First-principles data

Calculations on CdZnSe2 (P3m1) with Stillinger-Weber (force field) yield a unit cell volume (4 atoms) of 100.3 Å³.
Calculations on PbGe4SeSTe3 (Cm) with PET-OMAD-S (machine-learned potential) yield a unit cell volume of 1012 Å³ and a number of formula units Z of 4.
Calculations on MgAlLuO4 (I4mm) with DFT-PBE yield a unit cell volume (Z = 2) of 156.4 Å³.
With DFT-PBE, we obtain for Co6HfZr2Si6 (C2/m) a unit cell volume (Z = 2) of 404.2 Å³.
With DFT-r2SCAN, we obtain for Lu2BeC2 (I4/mmm) a unit cell volume (10 atoms) of 141.3 Å³.
Calculations on LaRh2PtB (P4/mmm) with HISS yield a unit cell volume of 77.97 Å³ and a number of formula units Z of 1.
Calculations on LaLuGeN2O2 (P3m1) with DFT-HSE06 yield a unit cell volume (Z = 1) of 116.2 Å³.
With DFT-PBEsol, we obtain for Sr2MgTe3 (P-3m1) a unit cell volume (Z = 1) of 194.4 Å³ and a volume per atom of 32.40 Å³.